Simulation summary

compound & space group & theory & calculated Eg (one spin channel) [eV] \\
\hline
FrMo2O6 & Fd-3m, #227 & HSE06 & 3.37 \\
CuV4Te8 & F-43m, #216 & HSE06 & 0.87 \\
Eu4As2O & I4/mmm, #139 & HSE06 & 1.78 \\
Ba2Pt3IrO12 & C2/m & HSE06 & 1.27 \\
La3Hf2N6 & I4/mmm, #139 & HSE06 & 1.82 \\
AgCrNpO6 & P-31c, #163 & HSE06 & 3.39 \\
CaCu3Co4O12 & Im-3 & HSE06 & 1.82 \\
Sr12Fe8O27 & P-1, #2 & HSE06 & 2.31 \\